r2SCAN+U gives perovskite YTiO₃ a conventional cell volume (20 atoms) of 232.4 Å³.

HSE06 hybrid DFT gives Sc3Ga2N5 [I-4m2] a conventional cell volume of 263.6 Å³, a number of atoms in the cell of 20 and a volume per atom of 13.18 Å³.

r2SCAN meta-GGA gives Na2YCdF8 [Pmmm] a conventional cell volume of 154.8 Å³ and a number of formula units Z of 1.

r2SCAN+rVV10 gives orthorhombic Ba₂LaAlSe₅ [Cmc2₁] a conventional cell volume of 1093 Å³ and a number of formula units Z of 4.